DFT results

| formula | space group | case | theory | remark | mean electron effective mass [electron masses] |
|---|---|---|---|---|---|
| MgCd2BeSe4 | Pm | - | LDA | - | 0.11 |
| BeCd2ZnSe4 | R3m | - | r²SCAN | - | 0.14 |
| zinc aluminate spinel | - | +2.4% biaxial strain in the (111) plane | PBEsol | - | 0.33 |
| Sr2SH2 | P-3m1 | - | SG4 | - | 0.58 |
| Y2Ti2O5S2 (YTOS) | I4/mmm | - | r²SCAN | - | 0.92 |
| C4H10F4GeS2 | P2_1/c | at 6 GPa | rVV10 | doubtful: two programs disagree under rVV10 | 3.54 |
| RbNpSeS | R3m | - | r²SCAN+rVV10 | - | 0.61 |
| AlGaP2Te4Se4 | P1 | -0.5% uniaxial strain along [100] | HSE06 | - | 0.60 |
| Ac2PtO4 | Cmce | - | r²SCAN | - | 2.20 |
| In3GaAl2P2As4 | P1 | - | PBEsol | - | 0.06 |
| Ga2BP3 | Imm2 | - | r²SCAN | - | 0.33 |
| CaIn2Te4 | I422 | - | r²SCAN+rVV10 | - | 0.24 |